DFT results

[r2SCAN+U+rVV10] AlCrCl₆ (C2): monolayer total magnetic moment = 3 μB per formula unit, out-of-plane distance between a layer's outermost nuclei = 2.66 Å, relaxation strain of the exfoliated layer = 0.0 %, layer-to-layer distance in the crystal = 5.79 Å, shortest interatomic distance between layers = 3.64 Å
[r2SCAN+U+rVV10] LiTi₃Cl₈ (Cm): monolayer total magnetic moment = 1 μB per formula unit, out-of-plane distance between a layer's outermost nuclei = 2.93 Å, relaxation strain of the exfoliated layer = 0.0 %, layer-to-layer distance in the crystal = 5.86 Å, shortest interatomic distance between layers = 3.63 Å